Simulation summary

chalcopyrite LiGaTe2 was studied in r²SCAN+rVV10, where its √⟨u_c²⟩ of Li at 298 K equals 0.179 Å, its 298 K rms displacement ⟨u_⊥c²⟩^(1/2) of lithium atoms equals 0.162 Å, its √⟨u_c²⟩ of Ga at 298 K equals 0.121 Å, its 298 K rms displacement ⟨u_⊥c²⟩^(1/2) of gallium atoms equals 0.129 Å, its √⟨u_c²⟩ of Te at 298 K equals 0.133 Å and its 298 K rms displacement ⟨u_⊥c²⟩^(1/2) of tellurium atoms equals 0.127 Å.
Within r²SCAN+U, BiCrTeO6 [P-31c] is found to have a √⟨u_c²⟩ of O at 298 K of 0.087 Å and a 298 K rms displacement ⟨u_⊥c²⟩^(1/2) of oxygen atoms of 0.079 Å.
Within r²SCAN, CuMnZrS4 [Imma] is found to have a u_rms(Zr) along a at 298 K of 0.099 Å, a square root of the b-axis mean-square displacement of Zr at 298 K of 0.109 Å, a √⟨u_c²⟩ of Zr at 298 K of 0.114 Å, a u_rms(S) along a at 298 K of 0.098 Å, a square root of the b-axis mean-square displacement of S at 298 K of 0.097 Å and a √⟨u_c²⟩ of S at 298 K of 0.105 Å.
As2Te2Se [R-3m] was studied in r²SCAN+rVV10, where its √⟨u_c²⟩ of As at 298 K equals 0.168 Å, its 298 K rms displacement ⟨u_⊥c²⟩^(1/2) of arsenic atoms equals 0.135 Å, its √⟨u_c²⟩ of Te at 298 K equals 0.106 Å, its 298 K rms displacement ⟨u_⊥c²⟩^(1/2) of tellurium atoms equals 0.104 Å, its √⟨u_c²⟩ of Se at 298 K equals 0.135 Å and its 298 K rms displacement ⟨u_⊥c²⟩^(1/2) of selenium atoms equals 0.110 Å.
Within r²SCAN, lanthanum scandium aluminum oxide (La2ScAlO6) [P21/c, no. 14] is found to have a u_rms(Al) along a at 298 K of 0.058 Å, a square root of the b-axis mean-square displacement of Al at 298 K of 0.058 Å, a √⟨u_c²⟩ of Al at 298 K of 0.058 Å, a u_rms(O) along a at 298 K of 0.078 Å, a square root of the b-axis mean-square displacement of O at 298 K of 0.083 Å and a √⟨u_c²⟩ of O at 298 K of 0.079 Å.
scandium vanadium oxide (Sc2V3O8) [P-1, no. 2] was studied in r²SCAN+U, where its u_rms(O) along a at 298 K equals 0.072 Å, its square root of the b-axis mean-square displacement of O at 298 K equals 0.077 Å and its √⟨u_c²⟩ of O at 298 K equals 0.071 Å.
Within r²SCAN, Sr2Fe3O3S2 [Pbam, no. 55] is found to have a u_rms(O) along a at 298 K of 0.091 Å, a square root of the b-axis mean-square displacement of O at 298 K of 0.100 Å, a √⟨u_c²⟩ of O at 298 K of 0.079 Å, a u_rms(S) along a at 298 K of 0.096 Å, a square root of the b-axis mean-square displacement of S at 298 K of 0.094 Å and a √⟨u_c²⟩ of S at 298 K of 0.082 Å.
Within r²SCAN, magnesium scandium gallium oxide (MgScGaO4) [Imma, no. 74] is found to have a u_rms(Mg) along a at 298 K of 0.067 Å, a square root of the b-axis mean-square displacement of Mg at 298 K of 0.073 Å, a √⟨u_c²⟩ of Mg at 298 K of 0.068 Å, a u_rms(Sc) along a at 298 K of 0.067 Å, a square root of the b-axis mean-square displacement of Sc at 298 K of 0.056 Å and a √⟨u_c²⟩ of Sc at 298 K of 0.063 Å.
Within r²SCAN, In4GeS3 [I4/mmm] is found to have a √⟨u_c²⟩ of In at 298 K of 0.106 Å, a 298 K rms displacement ⟨u_⊥c²⟩^(1/2) of indium atoms of 0.108 Å, a √⟨u_c²⟩ of Ge at 298 K of 0.101 Å, a 298 K rms displacement ⟨u_⊥c²⟩^(1/2) of germanium atoms of 0.100 Å, a √⟨u_c²⟩ of S at 298 K of 0.109 Å and a 298 K rms displacement ⟨u_⊥c²⟩^(1/2) of sulfur atoms of 0.101 Å.
Within r²SCAN, calcium aluminum oxide (CaAl2O4) [P21/m, no. 11] is found to have a u_rms(Ca) along a at 298 K of 0.075 Å, a square root of the b-axis mean-square displacement of Ca at 298 K of 0.071 Å, a √⟨u_c²⟩ of Ca at 298 K of 0.063 Å, a u_rms(Al) along a at 298 K of 0.053 Å, a square root of the b-axis mean-square displacement of Al at 298 K of 0.058 Å and a √⟨u_c²⟩ of Al at 298 K of 0.058 Å.
Within r²SCAN, yttrium platinum oxide (Y5Pt2O12) [C2/m, no. 12] is found to have a u_rms(Y) along a at 298 K of 0.063 Å, a square root of the b-axis mean-square displacement of Y at 298 K of 0.065 Å, a √⟨u_c²⟩ of Y at 298 K of 0.064 Å, a u_rms(Pt) along a at 298 K of 0.054 Å, a square root of the b-axis mean-square displacement of Pt at 298 K of 0.049 Å and a √⟨u_c²⟩ of Pt at 298 K of 0.056 Å.
NaYSiO4 [Pnma, no. 62] was studied in r²SCAN, where its u_rms(Si) along a at 298 K equals 0.065 Å, its square root of the b-axis mean-square displacement of Si at 298 K equals 0.070 Å, its √⟨u_c²⟩ of Si at 298 K equals 0.066 Å, its u_rms(O) along a at 298 K equals 0.084 Å, its square root of the b-axis mean-square displacement of O at 298 K equals 0.088 Å and its √⟨u_c²⟩ of O at 298 K equals 0.083 Å.